r²SCAN+U+rVV10 predicts that CrTiBr6 (C2/c, monoclinic) has a maximum local spin magnetic moment μ_spin within a sphere of 2.91 Bohr magnetons.
DFT-r2SCAN predicts that Ce2Ni7P4 (Pmn2_1, orthorhombic) has a maximum local spin magnetic moment μ_spin within a sphere of 0.59 Bohr magnetons, an average spin splitting in the highest 1 eV of occupied states of 0.010 eV, a mean spin splitting ⟨ΔEs⟩ of the empty bands (lowest 1 eV) of 0.008 eV, a highest degree of spin polarisation of an electric current of 6 % and a stabilization energy of the best altermagnetic state over the best competing magnetic state of 1.2 meV per magnetic atom.
r²SCAN+U+rVV10 predicts that CdMnIn2Cl6 (R-3, rhombohedral) has a maximum local spin magnetic moment μ_spin within a sphere of 4.46 Bohr magnetons.
DFT-r2SCAN predicts that TiCo3P2 (C2/m, monoclinic) has a maximum local spin magnetic moment μ_spin within a sphere of 0.55 Bohr magnetons.
r²SCAN+U+rVV10 predicts that TlCuRhCl6 (C2, monoclinic) has a maximum local spin magnetic moment μ_spin within a sphere of 0.58 Bohr magnetons.
DFT-r2SCAN predicts that VMn2As4 (C2/m, monoclinic) has a maximum local spin magnetic moment μ_spin within a sphere of 3.11 Bohr magnetons.
DFT-r2SCAN gives Mn4CoAuN2 (P-6m2, hexagonal) a maximum local spin magnetic moment μ_spin within a sphere of 3.26 Bohr magnetons.
DFT-r2SCAN predicts that Fe3CoPt12 (P4/mmm, tetragonal) has a maximum local spin magnetic moment μ_spin within a sphere of 3.61 Bohr magnetons.